Calculated properties

With r²SCAN, we obtain for Cu3Mo2O10 (P21/c) an elastic constant C44 of 25.4 GPa, an elastic constant C55 of 35.6 GPa, an elastic constant C66 of 28.1 GPa, an elastic constant C15 of 5.6 GPa, an elastic constant C25 of -0.8 GPa and an elastic constant C35 of 14.7 GPa.
Calculations on ZnAl2Te4 (I-4) with HSE06 yield a theoretical direct band gap of 2.52 eV.
Calculations on p-type transport in B2 C2 Mg1 (No. 58) with r2SCAN+SOC yield a maximum PF/τ at room temperature with a Seebeck coefficient of at least 100 μV/K in magnitude of 4.8 ×10¹⁰ W/(m K² s).
With HSE06+SOC, we obtain for conduction electrons in As1 Cd1 P1 (No. 24) an absolute Seebeck coefficient S(T = 600 K) at doping level N = 1e+18 cm⁻³ of -479 uV/K, an absolute Seebeck coefficient S(T = 600 K) at doping level N = 1e+19 cm⁻³ of -286 uV/K and an absolute Seebeck coefficient S(T = 600 K) at doping level N = 1e+20 cm⁻³ of -126 uV/K.
Calculations on La2Ag6Zn (P-3m1) with r²SCAN yield an average volume of lanthanum atoms by Bader partitioning of 23.2 Å3, an average volume of silver atoms by Bader partitioning of 21.9 Å3 and an average volume of zinc atoms by Bader partitioning of 17.5 Å3.
With SevenNet-0 (machine-learned potential), we obtain for Al1 Co1 Ti2 (No. 216) (remark: without LO-TO splitting) a maximum zone-center phonon frequency (no LO-TO splitting) of 274 cm⁻¹.
With anisotropic Eliashberg theory in r2SCAN, we obtain for Al1 Sr2 Zn1 (No. 38) (spin-orbit: if heavy) a T_c (anisotropic Eliashberg, r2SCAN, any SOC correction included) of 0.0 K.
Calculations on Te2 W1 (No. 62) with r2SCAN+rVV10 yield a net spin moment of 0.00 Bohr magnetons per atom.
With r2SCAN+rVV10 shifted to the HSE06 gap, we obtain for C12H12Br2Cl2CuN2 (P-1) a direct absorption edge (α = 1 μm⁻¹) of 3.18 eV, a theoretical onset–gap separation (E_onset − E_gap) of 0.30 eV, a direct absorption edge (α = 10 μm⁻¹) of 3.98 eV, an absorption coefficient at 589 nm from direct transitions of 0.00 per μm and a maximum theoretical PV efficiency for a 0.5-micrometer-thick absorber (direct absorption only) of 1.7 %.
Calculations on an Ag1 Ba1 La1 Te3(011) slab (No. 63) (outermost layer Ag, subsurface Te, from the bulk band edges) with r2SCAN+rVV10 yield a conduction band minimum below the vacuum level of 4.11 eV.
Calculations on C1 Mo2 N1 Ta2 (No. 44) with r²SCAN yield an electrical resistivity at 300 K of 30.2 micro-ohm cm.
Calculations on LuHOS (P21/m) with r²SCAN yield an average bond length from Lu to its 3 closest atoms of 2.307 Å.
Calculations on electrons in α-KNO3 (Pnma) with r2SCAN+SOC yield a maximum S²σ/τ at room temperature of 5.5 ×10¹⁰ W/(m K² s), a maximum S²σ/τ at 600 K of 13 ×10¹⁰ W/(m K² s) and a maximum S²σ/τ at 900 K of 19 ×10¹⁰ W/(m K² s).
With r2SCAN+rVV10, we obtain for C36H16N4O2 (No. 2) an elastic constant C11 of 24.6 GPa, an elastic constant C12 of 10.6 GPa, an elastic constant C13 of 13.6 GPa, an elastic constant C22 of 23.4 GPa, an elastic constant C23 of 12.6 GPa and an elastic constant C33 of 19.0 GPa.
With r2SCAN+rVV10, we obtain for 1L-TiS3/Ir(110) (remark: the sheet didn't stay whole) a work of separation without relaxation of 2.875 J m-2, a vertical distance between the monolayer and the surface of 2.077 Å and a work function Φ of the contact of 4.929 eV.
Calculations on I1 La1 Pt1 (No. 198) (wavelength: 530, thickness: 600, diameter: 10, bias: 0.5, gap: HSE06, bands: semilocal) with AMSET (on r2SCAN's bands) yield an electron drift mobility in the photodiode of 5.1 cm²/Vs and a photodiode hole mobility μ_h of 6.0 cm²/Vs.
With r²SCAN, we obtain for As1 Fr2 Tl1 (No. 38) a r²SCAN bandgap excluding SOC of 0.32 eV.
With r²SCAN, we obtain for the neutral point defect H_i in Co1 Rh1 Zr4 (No. 97) (24 atoms/cell) an electronic density of states near the Fermi level (within about 0.4 eV) of 1.056 states/eV per atom.
With HSE06, we obtain for Mo3 Ta1 (No. 129) an electronic density of states near the Fermi level (within about 0.2 eV) of 0.296 states/eV per atom.
Calculations on the Mössbauer hyperfine parameters of 119Sn in Cs1 K1 Se1 Sn1 Te2 (No. 2) with r2SCAN+rVV10 yield a tin isomer shift referenced to SnO2 or CaSnO3 of 1.70 mm/s, a Sn Mössbauer ΔE_Q of -1.09 mm/s, a Sn-site V_zz of 11.9 ×10²¹ V/m² and a tin electric field gradient (EFG) asymmetry parameter of 0.81.
With r²SCAN, we obtain for Li5 Mn1 N4 (No. 59) a Mn-site V_zz of 1.73 ×10²¹ V/m², a manganese electric field gradient (EFG) asymmetry parameter of 0.60, a magnitude of C_Q(Mn) of 13.8 MHz and a highest ν_NQR(Mn) of 3.90 MHz.
Calculations on Co8 Mo1 Ta1 W2 (No. 156) with LAK (remark: doubtful: it includes the strain energy of another functional's geometry) yield an enthalpy of formation of 0.39 eV per atom.
Calculations on the point defect F_O in La2 O6 Rh1 Y1 (No. 14) (4e site, x = 0.15, y = 0.04, z = 0.26, in the growth limit that most favours the defect) with r2SCAN with HSE06 band edges yield a ΔE_f(q = +1) with the Fermi energy at the VBM of 0.01 eV, a ΔE_f(q = 0) with the Fermi energy at the VBM of 2.19 eV and a ΔE_f(q = -1) with the Fermi energy at the VBM of 5.14 eV.
Calculations on Ag3 Te4 V1 (No. 215) (-1% isotropic strain within the (110) plane) with r²SCAN yield an E(ε) − E(0) of 0.635 meV/atom and an avg. in-plane stress (+ = tension) of -0.306 GPa.
With HSE06, we obtain for O16 Ru7 Ti1 (No. 71) an ε_inf of 9.72, a refraction index of 3.12, an optical birefringence of 0.077, an electronic zero-frequency reflectivity R(0) of 0.264 and an electronic polarizability of 44.9 Å³ per formula unit.
When Pb3O4 (P42/mbc) is measured, a = 8.815, c = 6.565 Å (minium, 298 K, X-ray diffraction). Calculations on minium (Pb3O4) with rev-vdW-DF2 yield an a-axis lattice constant of 8.904 Å and a lattice parameter c of 6.721 Å.
With r²SCAN, we obtain for Ta4NbC5 (R-3m) a volume of 11.1 Å3/atom.
Calculations on C20H10N4O2 (No. 2) with r2SCAN+rVV10 yield an elastic constant C44 of 9.7 GPa, an elastic constant C55 of 10.4 GPa, an elastic constant C66 of 10.6 GPa, an elastic constant C14 of -2.8 GPa, an elastic constant C15 of -0.6 GPa and an elastic constant C16 of 2.0 GPa.
Calculations on amorphous Hf48Sr22La20Ba10 oxide with r2SCAN+rVV10 (remark: a learned potential made the glass; this method failed its lab check; its conductivities tend to be low) yield a diffuson thermal conductivity (Allen-Feldman) at room temperature of 0.667 W m⁻¹ K⁻¹ and a thermal diffusivity at room temperature of 0.310 mm²/s.
With HSE06+SOC, we obtain for p-type transport in half-Heusler YPdBi a maximum S²σ/τ at room temperature of 3.5 ×10¹⁰ W/(m K² s), a maximum S²σ/τ at 600 K of 8.9 ×10¹⁰ W/(m K² s) and a maximum S²σ/τ at 900 K of 15 ×10¹⁰ W/(m K² s).
With PBEsol, we obtain for cubic KTaO3 (remark: doubtful: two programs disagree under PBEsol) a lowest zone-centre optic mode frequency (negative when imaginary) of 80.35 cm⁻¹.
With HSE06, we obtain for O4 Rh1 Tl5 (No. 12) a theoretical electronic band gap E_g with SOC included of 0.00 eV.